Simulation summary

1. AgHg2AlTe4 (I-42m, tetragonal), (110) surface plane, AgAlTe2-terminated, with Te beneath, from the bulk band edges: HSE06 surface ionization potential (IP) 5.47 eV
2. K3NbS4 (Pnma, orthorhombic), (001) surface plane, KS-terminated, with 2 S, Nb and 2 K beneath, from the bulk band edges: r2SCAN+rVV10 surface ionization potential (IP) 6.11 eV
3. Ba3Sc2O6 (I4/mmm, tetragonal), (001) surface plane: r²SCAN surface ionization potential (IP) 4.01 eV
4. Ca3Ti2O7 (Cmc2_1, orthorhombic), (100) surface plane: r²SCAN surface ionization potential (IP) 4.61 eV
5. Hg2ZnS3 (Cmc2_1, orthorhombic), (100) surface plane: r2SCAN+rVV10 surface ionization potential (IP) 5.99 eV
6. AgAuP3 (C2/m, monoclinic), (001) surface plane, terminated by half a layer of Ag, with P beneath, from the bulk band edges: r²SCAN surface ionization potential (IP) 4.88 eV
7. HfTi2SiC4 (P3m1, trigonal), (11-20) surface plane, d_slab = 8.4 Å: r2SCAN+rVV10 surface ionization potential (IP) 3.97 eV
8. MgZr2O5 (Cmcm, orthorhombic), (100) surface plane, MgZr2O5-terminated, with MgZr2O5 beneath, from the bulk band edges: r²SCAN surface ionization potential (IP) 6.52 eV
9. ordered In0.5Al0.5Sb (P-4m2, tetragonal), (100) surface plane, d_slab = 15.7 Å: r²SCAN surface ionization potential (IP) 4.82 eV
10. BiPO4 (P21/m), (010) surface, ending in O over BiPO2, from the bulk band edges: HSE06 surface ionization potential (IP) 8.37 eV
11. GdY3O6 (Ia-3, cubic), (111) surface plane: r²SCAN surface ionization potential (IP) 5.53 eV
12. Ca3N2 (R-3c, rhombohedral), (10-11) surface plane, Ca-terminated, with N, Ca and N beneath, from the bulk band edges: HSE06 surface ionization potential (IP) 3.38 eV
13. Cu2InAlSe3S (P1, triclinic), (01-1) surface plane, Se-terminated, with In beneath, from the bulk band edges: HSE06 surface ionization potential (IP) 5.85 eV
14. high-pressure clinoenstatite (MgSiO3) (C2/c), (110) surface, ending in O over Mg, from the bulk band edges: r²SCAN surface ionization potential (IP) 7.73 eV
15. InAl2Sb3 (Cc, monoclinic), (010) surface plane, d_slab = 13.3 Å: HSE06 surface ionization potential (IP) 5.11 eV
16. Al2TeS2 (I4_1md, tetragonal), (100) surface plane, Al-terminated, with S and Al2Te2S2 beneath, from the bulk band edges: HSE06 surface ionization potential (IP) 5.60 eV
17. BaNiAuP (P4/nmm, tetragonal), (100) surface plane, d_slab = 3.9 Å: HSE06 surface ionization potential (IP) 4.76 eV
18. Gd2Ru2O7 (Fd-3m), (100) surface, ending in half a plane of Gd2Ru2 over O, from the bulk band edges: r²SCAN surface ionization potential (IP) 3.32 eV
19. LaCoB3O7 (Cmme, orthorhombic), (021) surface plane, O-terminated, with 2 Co beneath, from the bulk band edges: r2SCAN+U surface ionization potential (IP) 5.78 eV
20. KMnHP3O10 (C2/c, monoclinic), (10-1) surface plane, terminated by O (out of PO), with P (out of PO) and 2 O beneath, from the bulk band edges: HSE06 surface ionization potential (IP) 8.71 eV
21. Cu2ZnSnS4 (I-4, tetragonal), (110) surface plane, S-terminated, with CuZn beneath, from the bulk band edges: HSE06 surface ionization potential (IP) 6.42 eV [experiment: Cu2ZnSnS4 (I-4): surface ionisation energy 5.28 eV (single crystal, XPS)]
22. Cu2MgSnSe4 (I-42m), (001) surface: r²SCAN surface ionization potential (IP) 5.06 eV
23. Ba(OH)2·H2O (Pmc21), (010) surface, ending in OH over 2 H, from the bulk band edges: HSE06 surface ionization potential (IP) 6.60 eV
24. antiperovskite Na3OCl, (210) surface plane, terminated by half a layer of NaCl, with Na2O beneath, from the bulk band edges: r²SCAN surface ionization potential (IP) 4.34 eV